1. Pb3SI3Br [P21/m, No. 11]: r2SCAN+rVV10 E_above_hull 0.0 meV/atom, cohesive energy 3.06 eV/atom, density 6.64 g/cm3, E_form (SOC) -0.691 eV/atom
2. Rb2BaPu3O12 [R-3m, No. 166]: DFT (r2SCAN) E_above_hull 33 meV/atom, cohesive energy 5.21 eV/atom, density 6.42 g/cm3, E_form (SOC) -2.669 eV/atom